Calculated properties

We ran r2SCAN+rVV10 on the interface between Fe (110) and Ta-terminated ε-TaN-structured TaN (0001) and found that its work of interfacial separation per unit area is 5.54 J m-2, its work of adhesion (capped at twice the metal surface energy) is 5.54 J m-2, its angle of contact is 17.8 degrees and its interfacial spacing d is 2.03 Å. We ran r2SCAN+rVV10 with HSE06 band edges on Fm-3m MgS (100) on top of I-42m Cu<sub>2</sub>ZnSiTe<sub>4</sub> (001) and found that its VBM of MgS relative to Cu<sub>2</sub>ZnSiTe<sub>4</sub> is -2.04 eV and its CBM of MgS relative to Cu<sub>2</sub>ZnSiTe<sub>4</sub> is 0.915 eV. We ran r²SCAN on bismuth orthoniobate(010) (P2/c, monoclinic) and found that its specific surface energy is 0.6 J m-2. When RuNi3Cu4 (Cmm2) (+3.38% shear strain between [010] and [100]) is calculated with vdW-DF-C09, the total magnetic moment per atom is 0.1 μB/atom. We ran r²SCAN on MoRhP2 (P63/mmc) and found that its average QTAIM charge of Mo is 0.91 e, its average QTAIM charge of Rh is -0.01 e and its average QTAIM charge of P is -0.45 e. We ran PBEsol on gadolinium(III) hydride (P6<sub>3</sub>/mmc, hexagonal) and found that its total magnetic moment per atom is 1.7 μB/atom. When K<sub>2</sub>PbCuCl<sub>6</sub> (P2<sub>1</sub>/c, monoclinic) is calculated with r2SCAN+U+rVV10, the potassium electric field gradient (V<sub>zz</sub>) is -0.66 ×10²¹ V/m², the quadrupole asymmetry parameter for potassium is 0.61, the K NQCC (absolute value) is 0.956 MHz, the highest K NQR frequency is 0.506 MHz, the lead electric field gradient (V<sub>zz</sub>) is -11.0 ×10²¹ V/m² and the quadrupole asymmetry parameter for lead is 0.88. When Ca2FeTaO6 (P21/c) is calculated with r2SCAN+U shifted to the HSE06 gap, the direct-transition absorption onset at α = 1 × 10⁴ cm⁻¹ is 3.86 eV, the calculated onset–gap separation (E<sub>onset</sub> − E<sub>gap</sub>) is 0.17 eV, the direct-transition absorption onset at α = 10 × 10⁴ cm⁻¹ is 4.19 eV, the direct absorption coefficient at 589 nm is 0.00 per μm and the ideal solar cell efficiency for a 0.5 μm thick absorber with direct absorption only is 0.2 %. We ran PBEsol on CrNiIrPt (Pmmm, orthorhombic) and found that its cell volume per atom is 13 Å³ per atom. When Tl<sub>2</sub>Cu<sub>3</sub>(SeO<sub>3</sub>)<sub>6</sub> (P-1, triclinic) is calculated with r2SCAN+U, the thallium electric field gradient (V<sub>zz</sub>) is -21.9 ×10²¹ V/m² and the quadrupole asymmetry parameter for thallium is 0.16. We ran PBEsol on Hf<sub>4</sub>MoSi<sub>3</sub>C<sub>8</sub> (P3m1, trigonal) and found that its DOS within ~0.4 eV of E<sub>F</sub> is 0.244 states/eV per atom. We ran r²SCAN on Li2AgTcF8 (Cmmm) and found that its hull distance is 36 meV per atom, its crystal binding energy relative to isolated atoms is 4.04 eV atom⁻¹ and its D<sub>calc</sub> is 4.25 g cm⁻³.